Simulation summary

Al$_4$Ba [I4/mmm], biaxially strained by +1.5% in the (001) plane, cell otherwise fixed by DFT (r2SCAN) → electronic density of states near the Fermi level (within about 0.2 eV) 0.269 states/eV per atom, energy difference ΔE with respect to the unstrained lattice 3.710 meV atom⁻¹, avg. in-plane stress (+ = tension) 1.665 GPa
IOU [C2/m] by hybrid DFT (HSE06) → calculated band gap energy E$_g$ of the free-standing monolayer 2.08 eV
CHf$_2$N [Pmma], using the Nb$_2$CN cell parameters by DFT (PBEsol) → electronic density of states near the Fermi level (within about 0.2 eV) 0.274 states/eV per atom
BaS$_{16}$V$_{10}$ [P$\bar{1}$] by hybrid DFT (HSE06) → calculated E$_g$ 1.17 eV
Y4Si3S12 [R3c] by DFT (r2SCAN) → E above hull 16 meV atom⁻¹, cohesion energy 5.09 eV atom⁻¹, volumetric mass density 3.42 g/cm3 [experimental value: density = 3.5 g/cm³ (trigonal, X-ray density)]
AlGaAs$_2$(110) with a CoSn$_2$ overlayer by DFT (r2SCAN) → interfacial energy per unit area (γ$_{int}$) 0.77 J m⁻²
Ba$_2$IrPtZn$_6$ [Fm$\bar{3}$m] by DFT (r2SCAN) → frequency of the uppermost Zn NQR line 13.2 MHz
ZrZnAl22As24 [P3m1] by DFT (r2SCAN) → volumetric mass density 3.81 g/cm3, signed distance to the hull of all other phases (positive above) 40 meV atom⁻¹, cohesion energy 3.83 eV atom⁻¹